First-principles data

crystal & symmetry & method & result \\
\hline
Mg$_{2}$In$_{2}$Sn$_{3}$ & Cmmm & DFT-r2SCAN & imaginary part of the interband dielectric function at 3 eV 7.1; imaginary part of the interband dielectric function at 5 eV 1.7 \\
Cr$_{2}$IrB$_{2}$ & Immm & DFT-r2SCAN & imaginary part of the interband dielectric function at 3 eV 19; imaginary part of the interband dielectric function at 5 eV 9.5 \\
Sc$_{2}$Ru$_{4}$Al$_{3}$ & P$\bar{3}$m1 & DFT-r2SCAN & imaginary part of the interband dielectric function at 0.5 eV 47; imaginary part of the interband dielectric function at 0.75 eV 32; imaginary part of the interband dielectric function at 1 eV 16; imaginary part of the interband dielectric function at 1.25 eV 21; imaginary part of the interband dielectric function at 1.5 eV 31; imaginary part of the interband dielectric function at 2 eV 23 \\
Zr4Os2N & Fd-3m & DFT-r2SCAN & imaginary part of the interband dielectric function at 3 eV 17; imaginary part of the interband dielectric function at 5 eV 11 \\
SmRhIn$_{2}$ & Cmcm & DFT-r2SCAN & imaginary part of the interband dielectric function at 3 eV 16; imaginary part of the interband dielectric function at 5 eV 8.3 \\
CaCr$_{4}$O$_{8}$ & R$\bar{3}$m & r2SCAN+U & imaginary part of the interband dielectric function at 3 eV 0.05; imaginary part of the interband dielectric function at 5 eV 5.3 \\
Y$_{6}$Rh$_{2}$Te$_{3}$S & C2/m & r2SCAN+rVV10 & imaginary part of the interband dielectric function at 0.5 eV 37; imaginary part of the interband dielectric function at 0.75 eV 28; imaginary part of the interband dielectric function at 1 eV 15; imaginary part of the interband dielectric function at 1.25 eV 6.7; imaginary part of the interband dielectric function at 1.5 eV 2.6; imaginary part of the interband dielectric function at 2 eV 5.3 \\
ScZrAg$_{6}$ & Pmm2 & DFT-r2SCAN & imaginary part of the interband dielectric function at 3 eV 8.4; imaginary part of the interband dielectric function at 5 eV 6.8 \\
BaCa$_{5}$Mg$_{6}$ & Cmmm & DFT-r2SCAN & imaginary part of the interband dielectric function at 3 eV 5.7; imaginary part of the interband dielectric function at 5 eV 2.3 \\
ZrAuAl & P6$_{3}$mc & DFT-r2SCAN & imaginary part of the interband dielectric function at 3 eV 13; imaginary part of the interband dielectric function at 5 eV 11 \\
La2Ir4Ge3P & P-4m2 & DFT-r2SCAN & imaginary part of the interband dielectric function at 0.5 eV 51; imaginary part of the interband dielectric function at 0.75 eV 46; imaginary part of the interband dielectric function at 1 eV 32; imaginary part of the interband dielectric function at 1.25 eV 30; imaginary part of the interband dielectric function at 1.5 eV 21; imaginary part of the interband dielectric function at 2 eV 15 \\
Ti3C2O & C2/m & DFT-r2SCAN & imaginary part of the interband dielectric function at 0.5 eV 51; imaginary part of the interband dielectric function at 0.75 eV 32; imaginary part of the interband dielectric function at 1 eV 26; imaginary part of the interband dielectric function at 1.25 eV 16; imaginary part of the interband dielectric function at 1.5 eV 9.3; imaginary part of the interband dielectric function at 2 eV 5.7 \\
Hf$_{2}$ZrRh$_{4}$Si$_{4}$ & Immm & DFT-r2SCAN & imaginary part of the interband dielectric function at 0.5 eV 41; imaginary part of the interband dielectric function at 0.75 eV 21; imaginary part of the interband dielectric function at 1 eV 16; imaginary part of the interband dielectric function at 1.25 eV 23; imaginary part of the interband dielectric function at 1.5 eV 24; imaginary part of the interband dielectric function at 2 eV 20 \\
Au$_{4}$Bi & Imma & DFT-r2SCAN & imaginary part of the interband dielectric function at 3 eV 13; imaginary part of the interband dielectric function at 5 eV 5.7 \\
LaRh$_{2}$In & P4/mmm & DFT-r2SCAN & imaginary part of the interband dielectric function at 0.5 eV 26; imaginary part of the interband dielectric function at 0.75 eV 35; imaginary part of the interband dielectric function at 1 eV 40; imaginary part of the interband dielectric function at 1.25 eV 42; imaginary part of the interband dielectric function at 1.5 eV 39; imaginary part of the interband dielectric function at 2 eV 17 \\
ZrNb2V9 & R-3m & DFT-r2SCAN & imaginary part of the interband dielectric function at 0.5 eV 135; imaginary part of the interband dielectric function at 0.75 eV 71; imaginary part of the interband dielectric function at 1 eV 50; imaginary part of the interband dielectric function at 1.25 eV 39; imaginary part of the interband dielectric function at 1.5 eV 35; imaginary part of the interband dielectric function at 2 eV 30 \\
BaMgIn11 & C2/m & DFT-r2SCAN & imaginary part of the interband dielectric function at 3 eV 7.1; imaginary part of the interband dielectric function at 5 eV 1.6 \\
Co4Pd3 & I4/mmm & DFT-r2SCAN & imaginary part of the interband dielectric function at 0.5 eV 90; imaginary part of the interband dielectric function at 0.75 eV 66; imaginary part of the interband dielectric function at 1 eV 49; imaginary part of the interband dielectric function at 1.25 eV 42; imaginary part of the interband dielectric function at 1.5 eV 38; imaginary part of the interband dielectric function at 2 eV 19 \\
MgGaF$_{6}$ & Fm$\bar{3}$m & DFT-r2SCAN & imaginary part of the interband dielectric function at 3 eV 0.10; imaginary part of the interband dielectric function at 5 eV 0.00 \\
Ca$_{4}$Rh$_{7}$Sb$_{6}$ & Im$\bar{3}$m & DFT-r2SCAN & imaginary part of the interband dielectric function at 3 eV 8.9; imaginary part of the interband dielectric function at 5 eV 6.0 \\
Zr$_{6}$CuAl$_{2}$ & P$\bar{6}$2m & DFT-r2SCAN & imaginary part of the interband dielectric function at 3 eV 13; imaginary part of the interband dielectric function at 5 eV 8.3 \\
MgTi3Ir4 & R-3m & DFT-r2SCAN & imaginary part of the interband dielectric function at 3 eV 24; imaginary part of the interband dielectric function at 5 eV 14 \\
V$_{3}$W$_{3}$Mo$_{2}$ & Immm & DFT-r2SCAN & imaginary part of the interband dielectric function at 3 eV 21; imaginary part of the interband dielectric function at 5 eV 20 \\
SrRhZnSn₂ & P4/nmm & DFT-r2SCAN & imaginary part of the interband dielectric function at 3 eV 9.8; imaginary part of the interband dielectric function at 5 eV 5.7 \\
MnPd$_{3}$ & Fm$\bar{3}$m & DFT-r2SCAN & imaginary part of the interband dielectric function at 0.5 eV 76; imaginary part of the interband dielectric function at 0.75 eV 59; imaginary part of the interband dielectric function at 1 eV 39; imaginary part of the interband dielectric function at 1.25 eV 33; imaginary part of the interband dielectric function at 1.5 eV 36; imaginary part of the interband dielectric function at 2 eV 24 \\
Pd2Pt3 & I4/mmm & DFT-r2SCAN & imaginary part of the interband dielectric function at 3 eV 11; imaginary part of the interband dielectric function at 5 eV 4.2 \\
GaGe$_{2}$Si & I$\bar{4}$2d & DFT-r2SCAN & imaginary part of the interband dielectric function at 0.5 eV 19; imaginary part of the interband dielectric function at 0.75 eV 21; imaginary part of the interband dielectric function at 1 eV 19; imaginary part of the interband dielectric function at 1.25 eV 11; imaginary part of the interband dielectric function at 1.5 eV 5.9; imaginary part of the interband dielectric function at 2 eV 2.8 \\
Heusler YAu$_{2}$In & Fm$\bar{3}$m & DFT-r2SCAN & imaginary part of the interband dielectric function at 0.5 eV 21; imaginary part of the interband dielectric function at 0.75 eV 47; imaginary part of the interband dielectric function at 1 eV 46; imaginary part of the interband dielectric function at 1.25 eV 39; imaginary part of the interband dielectric function at 1.5 eV 33; imaginary part of the interband dielectric function at 2 eV 10 \\
Ta$_{14}$WSn & Cmmm & DFT-r2SCAN & imaginary part of the interband dielectric function at 0.5 eV 101; imaginary part of the interband dielectric function at 0.75 eV 55; imaginary part of the interband dielectric function at 1 eV 39; imaginary part of the interband dielectric function at 1.25 eV 28; imaginary part of the interband dielectric function at 1.5 eV 23; imaginary part of the interband dielectric function at 2 eV 17 \\
Ca$_{2}$AgSi$_{2}$ & C2/m & DFT-r2SCAN & imaginary part of the interband dielectric function at 3 eV 15; imaginary part of the interband dielectric function at 5 eV 6.2 \\
AgBiTeO$_{6}$ & P$\bar{3}$1c & DFT-r2SCAN & imaginary part of the interband dielectric function at 3 eV 1.3; imaginary part of the interband dielectric function at 5 eV 0.57 \\
Ga$_{2}$Al$_{5}$ & R$\bar{3}$m & DFT-r2SCAN & imaginary part of the interband dielectric function at 3 eV 1.5; imaginary part of the interband dielectric function at 5 eV 0.32 \\